## SnMoS2Se2 (P3m1)
PBE+D3(BJ) results
unit cell volume: 124.6 Å³
number of atoms in the cell: 6

## HgBe$_{3}$S$_{2}$Se$_{2}$ (Pmm2)
LDA results
unit cell volume (8 atoms): 140.4 Å³

## Ge$_{7}$Si (Cmm2)
r2SCAN results
unit cell volume: 716.5 Å³
number of formula units Z: 4

## CsNO$_{2}$ (Imm2)
SevenNet-0 (machine-learned potential) results
unit cell volume: 208.9 Å³
number of formula units Z: 2

## CsInP$_{2}$O$_{7}$ (P2$_{1}$/c)
r2SCAN results
unit cell volume (44 atoms): 676.7 Å³

## Hg3(BO3)2 (R-3c)
r2SCAN results
unit cell volume (hexagonal axes, Z = 6): 922.0 Å³

## RuIr (P-3m1)
PBEsol results
unit cell volume: 54.80 Å³
number of atoms in the cell: 4
volume per atom: 13.70 Å³

## Si$_{5}$GeSn$_{4}$ (R3m)
GFN1-xTB (tight binding) results
unit cell volume (hexagonal axes, 30 atoms): 792.9 Å³
volume per atom: 26.43 Å³

## FeNi$_{2}$CuN (iron nickel copper nitride) (P4/mmm)
HSE06 results
remark: doubtful
unit cell volume (5 atoms): 55.26 Å³

## Bi4O5Se (Cmme)
r2SCAN+rVV10 results
unit cell volume (40 atoms): 720.4 Å³
volume per atom: 18.01 Å³

## MgRhN (magnesium rhodium nitride) (P4$_{2}$/mmc)
HSE06 results
unit cell volume: 78.97 Å³
number of formula units Z: 2

## CaScBiTe$_{2}$Se$_{2}$ (P2/m)
optB88-vdW results
unit cell volume (Z = 1): 212.9 Å³
volume per atom: 30.41 Å³

## Mg$_{3}$Nb$_{6}$O$_{11}$ (magnesium niobium oxide) (P$\bar{3}$m1)
HSE06 results
unit cell volume (Z = 1): 233.7 Å³

## Ta4NbW (C2/m)
PET-MAD-S 1.6 (machine-learned potential) results
unit cell volume (Z = 2): 212.7 Å³
volume per atom: 17.73 Å³

## intermetallic La$_{3}$Au$_{4}$Zn$_{2}$ (C2/m)
r2SCAN results
unit cell volume: 424.1 Å³
number of formula units Z: 2
volume per atom: 23.56 Å³

## intermetallic Y$_{6}$HgIn$_{5}$ (Cmmm)
MACE-MPA-0 (machine-learned potential) results
unit cell volume (24 atoms): 643.2 Å³
volume per atom: 26.80 Å³